{"compound": "ScNiCuAl", "space_group": "F-43m, #216", "method": "HSE06 hybrid DFT", "frequency of the lowest Γ-point optical mode (negative values denote imaginary frequencies) [cm^-1]": 91.60}
{"compound": "Bi2S6O21", "space_group": "P-1, #2", "system": "electron transport", "method": "r2SCAN with spin–orbit coupling", "remark": "The electrons are so heavy that they may hop rather than move in bands, which the calculation assumes", "Seebeck coefficient S at room temperature and doping concentration 1e+18 cm⁻³ [μV K⁻¹]": -699, "Seebeck coefficient S at room temperature and doping concentration 1e+19 cm⁻³ [μV K⁻¹]": -500, "Seebeck coefficient S at room temperature and doping concentration 1e+20 cm⁻³ [μV K⁻¹]": -301, "Seebeck coefficient S at room temperature and doping concentration 1e+21 cm⁻³ [μV K⁻¹]": -90}
{"compound": "Ba2FePtO6", "space_group": "Fm-3m, #225", "method": "r2SCAN+U", "N_5d(EF) of Ba in states/(eV·Ba atom)": 0.059, "N_3d(EF) of Fe in states/(eV·Fe atom)": 0.053, "N_5d(EF) of Pt in states/(eV·Pt atom)": 1.03, "N_2p(EF) of O in states/(eV·O atom)": 0.34}
{"compound": "La2CoGa", "space_group": "Cmcm, #63", "method": "r2SCAN meta-GGA", "Drude plasma frequency [eV]": 2.76, "rms band velocity at the Fermi level [×10⁵ m/s]": 3.37, "ρ0 × λ [×10⁻¹⁶ Ω m²]": 23.4, "smallest intraband plasma frequency [eV]": 2.63, "ωp,max [eV]": 2.86, "resistivity–mean free path product along the best axis [×10⁻¹⁶ Ω m²]": 22.6}
{"compound": "Cm2SCl4", "space_group": "C2/c", "method": "r2SCAN meta-GGA", "Cm 6d orbital occupancy per atom": 1.7, "Cm 5f orbital occupancy per atom": 7.1, "centroid of the occupied Cm 5f PDOS (VBM set to zero) [eV]": -1.97, "sulfur 3p occupation number per atom": 4.6, "normalized first moment of the occupied S 3p projected density of states about the VBM [eV]": -1.04, "chlorine 3p occupation number per atom": 5.4}
{"compound": "KCuS", "space_group": "Pnma, #62", "system": "temperature: 300 K", "method": "r2SCAN+rVV10", "κ_lat [W/m-K]": 1.7, "lattice thermal conductivity κl in the absence of isotopic disorder [W/m-K]": 1.7, "κL at 100 nm grain size [W/m-K]": 1.4, "phononic thermal diffusivity [mm²/s]": 1.2, "constant-volume heat capacity [MJ/(m³ K)]": 1.35, "anharmonic linewidth/frequency (heat-capacity-weighted, %)": 3.9}
{"compound": "a-Si0.63Sc0.3Ti0.07O0.96N0.59", "method": "a learned potential", "mass density [g cm⁻³]": 3.034, "total atomic number density [atoms/nm³]": 80.164, "average cation coordination": 4.559}
{"compound": "SrFe2Si2", "space_group": "Fddd", "method": "r2SCAN meta-GGA", "average volume per atom [Å3/atom]": 18}
{"compound": "La3Ta2N5Se2", "space_group": "I4/mmm", "method": "HSE06 with spin–orbit coupling", "undoped electrical conductivity over relaxation time along the a axis at 600 K [×10¹⁸ per Ω m s]": 0.0079, "undoped electrical conductivity over relaxation time along the a axis at 900 K [×10¹⁸ per Ω m s]": 0.13, "c-axis electrical conductivity per relaxation time σ/τ of the undoped material at 600 K [×10¹⁸ per Ω m s]": 0.00044, "c-axis electrical conductivity per relaxation time σ/τ of the undoped material at 900 K [×10¹⁸ per Ω m s]": 0.0081}
{"compound": "Sr6As2PN", "space_group": "P21/c, #14", "method": "HSE06 hybrid DFT", "calculated bandgap energy [eV]": 1.5}
{"compound": "YZnGa", "space_group": "Immm, #71", "method": "r2SCAN meta-GGA", "electric field gradient (EFG) Vzz at gallium nuclei [×10²¹ V/m²]": 4.59, "ηQ(Ga)": 0.50, "size of the Ga NMR quadrupolar coupling CQ [MHz]": 19.0, "Ga NQR frequency ν_NQR (highest line) [MHz]": 9.89}
{"compound": "SnGe(PO4)2", "space_group": "C2/m, #12", "method": "r2SCAN meta-GGA", "bulk modulus [GPa]": 73.6}
{"compound": "Mn2NiRh5B2", "space_group": "P4/mbm", "method": "r2SCAN meta-GGA", "Ni local moment [μB]": 1.03}
{"compound": "In3S4", "space_group": "C2/m", "method": "GGA-PBEsol", "polycrystalline shear wave velocity [km/s]": 2.200, "Debye temperature (elastic) [K]": 258.6}
{"compound": "YZn2Ge2 (110)", "space_group": "Cmcm, #63", "system": "film thickness 7.8 Å", "method": "GGA-PBEsol", "work function [eV]": 4.1}
{"compound": "HfZrN2O", "space_group": "I4mm, #107", "method": "PET-OMAD-S (machine-learned potential)", "bulk modulus K [GPa]": 159}